Computed values

Bi2 Cs3 Rb3 (space group P3m1, #156); r2SCAN+rVV10; NN Rb–Bi separation 3.73 Å; shortest Cs–Cs bond length 3.89 Å; NN Cs–Rb separation 3.92 Å
RuIr2Co (space group Pmmm), spins parallel; PBEsol; lattice parameter along the a axis 2.664 Å; lattice parameter b 3.697 Å; lattice constant c 5.278 Å; density 17.39 g/cm^3; average nearest-neighbor distance 2.601 Å
C2 Cr2 Sr1 (space group I4/mmm, #139); MACE-MPA-0 (machine-learned potential); frequency of the lowest Γ-point optical mode (negative values denote imaginary frequencies) 47.09 cm⁻¹
Se1 Sn2 Te1 (space group Pmc2_1, #26); r2SCAN+rVV10; in-plane conduction-band effective mass 0.52 m0; me* (DOS) 0.88 m0; conduction band effective density of states Nc at 300 K 2.1e+19 per cm³; energy separation to the next conduction band 0.24 eV; hole effective mass mp* 0.33 m0; in-plane hole effective mass 0.25 m0
Ga7 La2 Ni1 (space group I4_1md, #109); r2SCAN; mean atomic volume 19.4 Å³ per atom
AgInS2 (110)/ThNiSn (110) interface; r2SCAN+rVV10; work of separation 1.95 J/m^2; smallest cross-interface atomic separation 2.35 Å; interface dipole potential 1.68 eV
β-calcium pentafluoroaluminate; r2SCAN; hole effective mass at 4° from the normal to the bc plane 6.5 m0; b-axis hole effective mass 28 m0; hole eff. mass (4° from c) 50 m0
Al8 Dy1 Fe4 (space group I4/mmm, #139); r2SCAN (remark: 4f levels left out); calculated bandgap 0.00 eV
Cd1 Se4 Zn3 (space group P-43m, #215); r2SCAN shifted to the HSE06 gap; n(0) 2.47; high-frequency dielectric constant ε∞ 6.11; index of refraction at 589 nm 2.76; photon energy hν at the 1 per micron onset of direct absorption 2.13 eV; calculated absorption onset relative to the band gap 0.02 eV; photon energy hν at the 10 per micron onset of direct absorption 3.43 eV
Ga1 Ir2 Sb1 Ta2 (space group I-42d, #122); r2SCAN (remark: signs depend on the cell's orientation); e14 coefficient 0.38 C/m²; e36 coefficient 0.41 C/m²
Sr2ZnBiSb (space group P21/m); r2SCAN+rVV10; zinc electric field gradient (Vzz) -2.80 ×10²¹ V/m²; Zn quadrupolar asymmetry parameter ηQ 0.00; Zn quadrupolar coupling constant CQ (absolute value) 8.27 MHz; maximum zinc nuclear quadrupole resonance (NQR) frequency 2.48 MHz; bismuth electric field gradient (Vzz) 27.9 ×10²¹ V/m²; Bi quadrupolar asymmetry parameter ηQ 0.79
ε-molybdenum trioxide, p-type conduction; HSE06+SOC; thermoelectric power (TEP) at 300 K with doping of 1e+18 per cubic centimetre 678 uV/K; thermoelectric power (TEP) at 300 K with doping of 1e+19 per cubic centimetre 479 uV/K; thermoelectric power (TEP) at 300 K with doping of 1e+20 per cubic centimetre 281 uV/K; thermoelectric power (TEP) at 300 K with doping of 1e+21 per cubic centimetre 92 uV/K